Computed values

Calculations on ε-HFeO2 with SevenNet-l3i5 (machine-learned potential) yield a unit cell volume of 69.09 Å³ and a number of formula units Z of 2. With PBE, we obtain for Rb2GeAs2 in Ibam, #72 a unit cell volume (20 atoms) of 698.4 Å³. With r2SCAN+rVV10, we obtain for BiGa2As in R3m, #160 a unit-cell volume (hexagonal axes) of 322.4 Å³ and a number of atoms in the cell of 12. With TM, we obtain for Ta3MnFe2 in P4/mmm a cell volume of 84.42 Å³ and a number of atoms in the cell of 6. Calculations on GaIn2Sb3 in Imm2, #44 with PBEsol yield a unit-cell volume of 387.2 Å³ and a number of atoms in the cell of 12. With r2SCAN+D3(BJ)-ATM, we obtain for CuGeNO in Pmc21 a unit-cell volume (Z = 2) of 104.0 Å³ and a volume per atom of 13.01 Å³. With r2SCAN, we obtain for Pt2CuAl in Cmmm a unit cell volume (Z = 2) of 110.4 Å³. With MACE-MPA-0 (machine-learned potential), we obtain for Mo4WRu3 in P4/mmm a unit-cell volume of 121.8 Å³, a number of formula units Z of 1 and a volume per atom of 15.23 Å³. Calculations on Tl2BaTcBr8 in P2/m with r2SCAN+rVV10 yield a unit cell volume of 416.2 Å³, a number of formula units Z of 1 and a volume per atom of 34.68 Å³. Calculations on AlRbCs2Br6 in Fm-3m, #225 with r2SCAN+rVV10 yield a volume of the conventional unit cell of 1453 Å³ and a number of atoms in the cell of 40. Calculations on CuSrSeF in P4/nmm, #129 with PBEsol yield a unit cell volume (Z = 2) of 141.3 Å³. With r2SCAN+U+rVV10, we obtain for PuCuKCl6 in P-1, #2 a volume of the conventional unit cell of 509.9 Å³ and a number of formula units Z of 2.